Calculated properties

Within r2SCAN meta-GGA, TiSiO4 (F-43m) is found to have a distance to the next valence band of 0.00 eV.

Be2GeSiAs4 (I-4) was studied in r2SCAN meta-GGA, where its elastic constant (C11) equals 141 GPa, its elastic constant (C12) equals 50.3 GPa, its elastic constant (C13) equals 49.6 GPa, its elastic constant (C33) equals 143 GPa, its elastic constant (C44) equals 74.0 GPa and its elastic constant (C66) equals 74.2 GPa.

Within r2SCAN meta-GGA, half-Heusler HoAuPb is found to have a plasma frequency of 0.35 eV and a rms Fermi velocity of 2.24 ×10⁵ m/s.

the sodium thallium cadmium telluride NaTlCdTe2 (C2/m) was studied in PET-OMAD-S (machine-learned potential), where its bulk modulus equals 22 GPa.

Within r2SCAN+rVV10, InPS4 (P-1) is found to have a mean Bader basin volume (In) of 16.0 Å³, a mean Bader basin volume (P) of 10.3 Å³ and a mean Bader basin volume (S) of 28.2 Å³.

Within r2SCAN meta-GGA, PtGe13Si17P (P1) is found to have a mean Bader basin volume (Pt) of 28.2 Å³, a mean Bader basin volume (Ge) of 22.4 Å³, a mean Bader basin volume (Si) of 19.4 Å³ and a mean Bader basin volume (P) of 22.6 Å³.

Within r2SCAN+rVV10, C4H12FeN10S4 (P-1) is found to have an electrons per atom (filled shells, H 1s) of 0.4, a band centre from the valence band top (filled shells, H 1s) of -8.73 eV, an electrons per atom (filled shells, S 3p) of 4.3 and a band centre from the valence band top (filled shells, S 3p) of -3.40 eV.

FrVTeO6 (Imma) was studied in HSE06 hybrid DFT, where its calculated least direct gap equals 2.88 eV, its calculated band gap with spin-orbit coupling equals 2.85 eV and its calculated least direct gap with spin-orbit coupling equals 2.88 eV.

Sr5(AsO4)3F apatite was studied in r2SCAN meta-GGA, where its nearest neighbours (As–O) equals 1.69 Å, its nearest neighbours (Sr–F) equals 2.45 Å and its nearest neighbours (Sr–O) equals 2.51 Å.

Within r2SCAN with HSE06 band edges, Si on Ga's site in Ga8As7P (F-43m) (site 16e at 0.13 0.13 0.13, in the growth that favours it most) is found to have a formation energy with Fermi level at valence band top (charge +1) of -0.42 eV, a formation energy with Fermi level at valence band top (charge 0) of 1.07 eV and a formation energy with Fermi level at valence band top (charge -1) of 3.26 eV.

Within r2SCAN+rVV10, SrCaMgSbAs (Cmc2_1) is found to have a nearest neighbours (Mg–As) of 2.72 Å, a nearest neighbours (Mg–Sb) of 2.78 Å, a nearest neighbours (Ca–As) of 3.05 Å and a nearest neighbours (Sr–As) of 3.31 Å.

cubic AlP (110) on top of cubic FeSi (110) was studied in r2SCAN+rVV10 with HSE06 band edges, where its valence offset (film less substrate) equals -0.923 eV and its conduction offset (film less substrate) equals -0.114 eV.

Conduction electrons in copper niobium oxide CuNbO3 (C2/m) was studied in HSE06+SOC, where its Seebeck coefficient at 600 K (doping 1e+18 per cm³) equals -764 μV/K, its Seebeck coefficient at 600 K (doping 1e+19 per cm³) equals -566 μV/K, its Seebeck coefficient at 600 K (doping 1e+20 per cm³) equals -367 μV/K and its Seebeck coefficient at 600 K (doping 1e+21 per cm³) equals -160 μV/K.

Within r2SCAN+rVV10, In2Ga3As3S3 (Pmm2) is found to have a hole mass (along a) of 0.41 m_e, a hole mass (along c) of 3.5 m_e and a hole mass (along b) of 38 m_e.

Sc6GaP2S3 (C2/m) was studied in r2SCAN meta-GGA, where its nearest neighbours (Sc–P) equals 2.60 Å, its nearest neighbours (Sc–S) equals 2.61 Å and its nearest neighbours (Sc–Ga) equals 2.67 Å.

Within r2SCAN meta-GGA, Zr2Pd8Si (Immm) is found to have a volume of 16.0 Å³/atom.

Within r2SCAN+U+rVV10, the thallium vanadium bromide TlVBr4 (C2/m) is found to have an energy above hull of 50 meV/atom, a density of 5.38 g/cm³ and a formation energy with spin-orbit coupling of -0.944 eV/atom.

ZrGeAs (Pnma) was studied in r2SCAN meta-GGA, where its mean Bader charge (Zr) equals 1.62 e, its mean Bader charge (Ge) equals -0.52 e and its mean Bader charge (As) equals -1.10 e.

Ba3P3N7 (P2/c) (at 600 K) was studied in r2SCAN meta-GGA, where its lattice thermal conductivity equals 3.3 W/(m K), its isotopically pure lattice thermal conductivity equals 3.3 W/(m K), its lattice thermal conductivity in 100 nm grains equals 2.4 W/(m K), its lattice thermal diffusivity equals 1.4 mm²/s, its isochoric heat capacity equals 2.40 MJ/(m³ K) and its heat capacity weighted anharmonic linewidth percent of frequency equals 2.2.

Within r2SCAN meta-GGA, intermetallic ScMgRhIr (F-43m) is found to have an absorption of a small sphere in water (400 to 700 nm) of 23 μm²/μm³ and an absorption of a small sphere in water (700 to 1350 nm) of 5.9 μm²/μm³.

intermetallic TiPd9Al2 (P4/mmm) was studied in r2SCAN meta-GGA, where its resistivity times mean free path along worst axis equals 20.7 ×10⁻¹⁶ Ω m².

Within r2SCAN meta-GGA, the lanthanum manganese nitride LaMnN2 (Pmmn) is found to have an electrons per atom (filled shells, N 2p) of 4.1 and a band centre from the valence band top (filled shells, N 2p) of -2.88 eV.

Within r2SCAN meta-GGA, the nickel cobalt palladium telluride NiCo2PdTe6 (R3) is found to have a site moments (Ni) of 0.19 μB.

K2AgSbS4 (Pnn2) was studied in r2SCAN+rVV10 with HSE06 band edges (remark: only lower bounds), where its n type limit below conduction band equals 1.18 eV.